Calculated properties

Crystal	Symmetry	Functional	Result
La2MnCo3	R-3m	DFT (PBE)	cell volume (hexagonal axes) 301.1 Å³; number of atoms in the cell 18
SrNi2Zn2	Fmmm	DFT (PBEsol)	cell volume (20 atoms) 338.8 Å³; volume per atom 16.94 Å³
SrCuS2O6	P-1	hybrid DFT (HSE06)	cell volume 568.0 Å³; number of atoms in the cell 40
LaY3Ag4O4	I4mm	SevenNet-l3i5 (machine-learned potential)	cell volume 482.8 Å³; number of formula units Z 2
Ru2IrNi	I4/mmm	MACE-MPA-0 (machine-learned potential)	cell volume 107.4 Å³; number of formula units Z 2
Pb2CdO2Cl2	C2/m	r2SCAN+rVV10	cell volume 299.3 Å³; number of atoms in the cell 14; volume per atom 21.38 Å³
CoNiAl2	P4/mmm	hybrid DFT (HSE06)	cell volume (4 atoms) 45.79 Å³
Ba3Nb16O23	Cmmm	DFT (r2SCAN)	cell volume 1091 Å³; number of atoms in the cell 84; volume per atom 12.99 Å³
HfGeSi2O8	I-4m2	DFT (PBEsol)	cell volume (Z = 2) 242.5 Å³
RhAg2Cu3	P3m1	MACE-MPA-0 (machine-learned potential)	cell volume (6 atoms) 87.57 Å³
SnHg2SeTe2	P3m1	rev-vdW-DF2	cell volume 166.8 Å³; number of atoms in the cell 6; volume per atom 27.80 Å³
NbPSe	Immm	r2SCAN+rVV10	cell volume (12 atoms) 209.6 Å³
PbThCl14	P1	r2SCAN+rVV10	cell volume 465.4 Å³; number of atoms in the cell 16
TiAs2O5	P21	hybrid DFT (HSE06)	cell volume (16 atoms) 339.8 Å³
Fe3Ni	P4/mmm	PET-OMat-S (machine-learned potential)	cell volume 46.23 Å³; number of formula units Z 1
Cs2PbCrCl6	P4/mnc	r2SCAN+U+rVV10	cell volume 602.8 Å³; number of formula units Z 2
Sn3P4	P-43m	DFT (r2SCAN)	cell volume 176.7 Å³; number of formula units Z 1
InGa2Al3As6	P3m1	r2SCAN+D3(BJ)-ATM	cell volume 281.5 Å³; number of formula units Z 1
D022 NbPd3	-	LAK	cell volume (8 atoms) 131.0 Å³
MgMn6P4	P-6m2	DFT (r2SCAN)	cell volume (11 atoms) 141.1 Å³; volume per atom 12.83 Å³
LiBa2NpO6	I4/m	DFT (r2SCAN)	cell volume 294.4 Å³; number of formula units Z 2; volume per atom 14.72 Å³
Tl2MnF6	F-43m	r2SCAN+U	cell volume (Z = 4) 621.7 Å³; volume per atom 17.27 Å³
BaYGe2	P4/mmm	DFT (r2SCAN)	cell volume 232.5 Å³; number of atoms in the cell 8; volume per atom 29.06 Å³
Fr3As	P63/mmc	DFT (r2SCAN)	cell volume 422.6 Å³; number of formula units Z 2